Simulation summary

r2SCAN with HSE06 band edges gives a P(Si) center in Cu₂ZnSiTe₂S₂ (C2, monoclinic) a zero-phonon line (ZPL) for hole capture at q = 0 of 0.89 eV, a d_FC (hole capture, initial charge state 0) of 0.30 eV, an average phonon energy for hole capture in charge state 0 of 18 meV, a lower-bound Huang-Rhys factor for capture of a hole by the defect with charge 0 of 16.3, a classical activation barrier to radiationless hole capture at a centre of charge 0 of 0.30 eV and a free-to-bound emission peak (radiative hole capture, initial q = 0) of 0.59 eV.
r2SCAN with HSE06 band edges gives C on N's site in orthorhombic BeSiN2 (Pna21) (site 4a at 0.08 0.62 0.37) a ZPL of the conduction-band-to-defect transition (initial charge state 0) of 4.27 eV, an average phonon energy for electron capture in charge state 0 of 99 meV and an emission peak energy for radiative electron capture in charge state 0 of 3.42 eV.
r2SCAN with HSE06 band edges gives a Hᵢ center in MgO a zero-phonon line (ZPL) for hole capture at q = -1 of 4.37 eV, an average phonon energy for hole capture in charge state -1 of 66 meV and a free-to-bound emission peak (radiative hole capture, initial q = -1) of 2.70 eV.
r2SCAN+rVV10 with HSE06 band edges gives a V(In) center in InSiTe (R3̄m, rhombohedral) a ZPL of the conduction-band-to-defect transition (initial charge state 0) of 0.74 eV, a Franck–Condon shift for electron capture at charge 0 of 0.14 eV, an average phonon energy for electron capture in charge state 0 of 19 meV, a Huang–Rhys factor S (lower bound, electron capture, q = 0) of 7.1, a classical activation energy for non-radiative electron capture by a centre of charge 0 of 0.67 eV and an emission peak energy for radiative electron capture in charge state 0 of 0.60 eV.
r2SCAN+rVV10 with HSE06 band edges predicts that a V(Br) center in Na₃SmBr₆ (R3̄, rhombohedral) has a zero-phonon line (ZPL) for hole capture at q = 0 of 4.33 eV, a d_FC (hole capture, initial charge state 0) of 1.28 eV, an average phonon energy for hole capture in charge state 0 of 16 meV, a lower-bound Huang-Rhys factor for capture of a hole by the defect with charge 0 of 78.7, a classical activation barrier to radiationless hole capture at a centre of charge 0 of 1.83 eV and a free-to-bound emission peak (radiative hole capture, initial q = 0) of 3.05 eV.
r2SCAN with HSE06 band edges gives a V(B) center in alpha-NdB₃O₆ (atomic position 4e: 0, 0.78, 0.25) a ZPL of the conduction-band-to-defect transition (initial charge state -2) of 4.14 eV, a Franck–Condon shift for electron capture at charge -2 of 1.24 eV, an average phonon energy for electron capture in charge state -2 of 110 meV, a classical activation energy for non-radiative electron capture by a centre of charge -2 of 1.70 eV, an emission peak energy for radiative electron capture in charge state -2 of 2.90 eV and a free-to-bound emission linewidth at 300 K (electron capture in charge state -2) of 0.88 eV.
r2SCAN with HSE06 band edges gives Cl on O's site in Rb2Bi2(SeO3)3F2 (Cm) (site 4b at 0.31 0.22 0.04) (remark: further charges may be stable) a ZPL of the conduction-band-to-defect transition (initial charge state +1) of 2.48 eV, a Franck–Condon shift for electron capture at charge +1 of 1.49 eV, an average phonon energy for electron capture in charge state +1 of 51 meV, a Huang–Rhys factor S (lower bound, electron capture, q = +1) of 29.2, a classical activation energy for non-radiative electron capture by a centre of charge +1 of 0.17 eV and an emission peak energy for radiative electron capture in charge state +1 of 0.99 eV.
r2SCAN with HSE06 band edges predicts that an Al(Mg) center in Mg₂V₂O₇ (P1̄, triclinic) (on the 2i (0.01, 0.29, 0.08) site) (remark: further charges may be stable) has a zero-phonon line (ZPL) for hole capture at q = 0 of 3.20 eV, a d_FC (hole capture, initial charge state 0) of 0.96 eV, an average phonon energy for hole capture in charge state 0 of 81 meV, a lower-bound Huang-Rhys factor for capture of a hole by the defect with charge 0 of 11.9, a classical activation barrier to radiationless hole capture at a centre of charge 0 of 1.31 eV and a free-to-bound emission peak (radiative hole capture, initial q = 0) of 2.24 eV.
r2SCAN with HSE06 band edges predicts that a Ba(K) center in KGaH₄ (Pnma, orthorhombic) has a zero-phonon line (ZPL) for hole capture at q = -1 of 4.70 eV, a d_FC (hole capture, initial charge state -1) of 1.51 eV, an average phonon energy for hole capture in charge state -1 of 65 meV, a classical activation barrier to radiationless hole capture at a centre of charge -1 of 1.69 eV, a free-to-bound emission peak (radiative hole capture, initial q = -1) of 3.19 eV and a PL band width W(300 K) for hole capture by the -1 state of 0.80 eV.
r2SCAN with HSE06 band edges gives a Li(Ca) center in orthorhombic CaGeO₃ perovskite a ZPL of the conduction-band-to-defect transition (initial charge state 0) of 2.98 eV, a Franck–Condon shift for electron capture at charge 0 of 1.02 eV, an average phonon energy for electron capture in charge state 0 of 61 meV, a Huang–Rhys factor S (lower bound, electron capture, q = 0) of 16.9, a classical activation energy for non-radiative electron capture by a centre of charge 0 of 0.94 eV and an emission peak energy for radiative electron capture in charge state 0 of 1.96 eV.
r2SCAN with HSE06 band edges gives a N(O) center in K2NiF4-type Ca₂GeO₄ (on the 4c site with fractional coordinates (0, 0.5, 0)) (remark: further charges may be stable) a ZPL of the conduction-band-to-defect transition (initial charge state 0) of 3.06 eV, a Franck–Condon shift for electron capture at charge 0 of 1.29 eV, an average phonon energy for electron capture in charge state 0 of 60 meV, a Huang–Rhys factor S (lower bound, electron capture, q = 0) of 21.3, a classical activation energy for non-radiative electron capture by a centre of charge 0 of 0.61 eV and an emission peak energy for radiative electron capture in charge state 0 of 1.78 eV.
r2SCAN+rVV10 with HSE06 band edges gives a C(Sb) center in BaCaMgSbP (Cmc2₁, orthorhombic) (remark: further charges may be stable) a zero-phonon line (ZPL) for hole capture at q = -1 of 0.78 eV, a d_FC (hole capture, initial charge state -1) of 0.33 eV, an average phonon energy for hole capture in charge state -1 of 26 meV, a lower-bound Huang-Rhys factor for capture of a hole by the defect with charge -1 of 12.6, a classical activation barrier to radiationless hole capture at a centre of charge -1 of 0.15 eV and a free-to-bound emission peak (radiative hole capture, initial q = -1) of 0.45 eV.
r2SCAN+rVV10 with HSE06 band edges predicts that a Mg(Cu) center in Tl₃Cu₃Ta₂S₈ (C2, monoclinic) (on the 4c site with fractional coordinates (0.13, 0.25, 0.68)) (remark: further charges may be stable) has a zero-phonon line (ZPL) for hole capture at q = 0 of 2.12 eV, a d_FC (hole capture, initial charge state 0) of 0.36 eV, an average phonon energy for hole capture in charge state 0 of 32 meV, a classical activation barrier to radiationless hole capture at a centre of charge 0 of 2.14 eV, a free-to-bound emission peak (radiative hole capture, initial q = 0) of 1.76 eV and a PL band width W(300 K) for hole capture by the 0 state of 0.34 eV.
r2SCAN with HSE06 band edges gives interstitial O in Ba3SrO4 (Cmmm) (remark: further charges may be stable) a ZPL of the conduction-band-to-defect transition (initial charge state -1) of 1.80 eV.
r2SCAN+rVV10 with HSE06 band edges gives a Nb(Mo) center in trigonal HfMo₂O₈ (P3̄1c, trigonal) a ZPL of the conduction-band-to-defect transition (initial charge state 0) of 3.31 eV, a Franck–Condon shift for electron capture at charge 0 of 1.20 eV, an average phonon energy for electron capture in charge state 0 of 76 meV, a Huang–Rhys factor S (lower bound, electron capture, q = 0) of 15.7, a classical activation energy for non-radiative electron capture by a centre of charge 0 of 0.93 eV and an emission peak energy for radiative electron capture in charge state 0 of 2.11 eV.
r2SCAN with HSE06 band edges predicts that a Zn(Sc) center in ScRhF₆ (R3̄, rhombohedral) (remark: further charges may be stable) has a ZPL of the conduction-band-to-defect transition (initial charge state 0) of 2.58 eV, a Franck–Condon shift for electron capture at charge 0 of 1.01 eV, an average phonon energy for electron capture in charge state 0 of 72 meV, a Huang–Rhys factor S (lower bound, electron capture, q = 0) of 14.0, a classical activation energy for non-radiative electron capture by a centre of charge 0 of 0.61 eV and an emission peak energy for radiative electron capture in charge state 0 of 1.57 eV.